Ga4BiAs3 [Amm2] | r²SCAN+rVV10 | thermal pressure slope ∂P<sub>th</sub>/∂T along a at 300 K 1.2 MPa/K | compressive thermal stress along b per unit temperature rise in a fixed cell at 300 K 1.3 MPa/K | ∂P<sub>c</sub>/∂T at constant strain at 300 K 1.3 MPa/K
AlHf<sub>3</sub>N [Cmcm] | r²SCAN | thermal pressure slope ∂P<sub>th</sub>/∂T along a at 300 K 3.0 MPa/K | compressive thermal stress along b per unit temperature rise in a fixed cell at 300 K 3.5 MPa/K | ∂P<sub>c</sub>/∂T at constant strain at 300 K 3.3 MPa/K
ZnGeO3 [Pnma] | r²SCAN | thermal pressure slope ∂P<sub>th</sub>/∂T along a at 300 K 6.9 MPa/K | compressive thermal stress along b per unit temperature rise in a fixed cell at 300 K 4.8 MPa/K | ∂P<sub>c</sub>/∂T at constant strain at 300 K 5.2 MPa/K
chalcopyrite MgSiP<sub>2</sub> [I-42d] | r²SCAN | thermal pressure slope ∂P<sub>th</sub>/∂T along a at 300 K 1.2 MPa/K | compressive thermal stress along b per unit temperature rise in a fixed cell at 300 K 1.2 MPa/K | ∂P<sub>c</sub>/∂T at constant strain at 300 K 0.61 MPa/K
Nb3Se4 [P63/m] | r²SCAN | thermal pressure slope ∂P<sub>th</sub>/∂T along a at 300 K 1.9 MPa/K | compressive thermal stress along b per unit temperature rise in a fixed cell at 300 K 1.9 MPa/K | ∂P<sub>c</sub>/∂T at constant strain at 300 K 2.8 MPa/K
AlCoLa<sub>3</sub>S<sub>7</sub> [P6<sub>3</sub>] | r²SCAN | thermal pressure slope ∂P<sub>th</sub>/∂T along a at 300 K 1.9 MPa/K | compressive thermal stress along b per unit temperature rise in a fixed cell at 300 K 1.9 MPa/K | ∂P<sub>c</sub>/∂T at constant strain at 300 K 1.4 MPa/K
ferroelectric LiTaO3 [R3c] | r²SCAN | thermal pressure slope ∂P<sub>th</sub>/∂T along a at 300 K 4.6 MPa/K | compressive thermal stress along b per unit temperature rise in a fixed cell at 300 K 4.6 MPa/K | ∂P<sub>c</sub>/∂T at constant strain at 300 K 3.2 MPa/K
cation-ordered wurtzite WZn<sub>3</sub>N<sub>4</sub> | r²SCAN | thermal pressure slope ∂P<sub>th</sub>/∂T along a at 300 K 2.6 MPa/K | compressive thermal stress along b per unit temperature rise in a fixed cell at 300 K 2.6 MPa/K | ∂P<sub>c</sub>/∂T at constant strain at 300 K 2.4 MPa/K